Simulation summary

Ge3MoSiTi (space group No. 5) was studied in PBEsol, where its unit cell volume equals 177.2 Å³ and its number of formula units Z equals 2.
BiGaInN (space group No. 156) was studied in r2SCAN+SOC, where its unit cell volume equals 95.12 Å³ and its number of atoms in the cell equals 4.
NaAl5Ge (space group P4/nmm) was studied in PBEsol, where its unit cell volume equals 254.1 Å³ and its number of formula units Z equals 2.
Within PBEsol, ordered Cd0.25Mg0.5Zn0.25S0.5Se0.5 (space group No. 35) is found to have a unit cell volume of 381.7 Å³ and a number of atoms in the cell of 16.
Within PBEsol, PtIr intermetallic (space group No. 166) is found to have a unit cell volume (hexagonal axes, Z = 3) of 87.22 Å³.
the calcium cadmium nitride Ca3CdN (space group No. 221) was studied in r²SCAN, where its unit cell volume equals 119.3 Å³ and its number of formula units Z equals 1.
PSbSnZn (space group No. 25) was studied in PET-OMat-S (machine-learned potential), where its unit cell volume (4 atoms) equals 111.1 Å³.
AgIn3 (space group R-3m) was studied in r²SCAN, where its unit cell volume (hexagonal axes) equals 283.6 Å³ and its number of atoms in the cell equals 12.
Within LDA, the tin germanide SnGe5 (space group No. 4) is found to have a unit cell volume (Z = 2) of 255.6 Å³.
P4S3 (space group No. 62) was studied in r2SCAN+D4, where its unit cell volume equals 697.8 Å³ and its number of formula units Z equals 4.
Y2Zn2S5 (space group C2/c) was studied in r²SCAN, where its unit cell volume (36 atoms) equals 835.6 Å³.
Ruddlesden-Popper Sr2SnO4 (space group I4/mmm) was studied in PBE, where its unit cell volume (Z = 2) equals 215.4 Å³.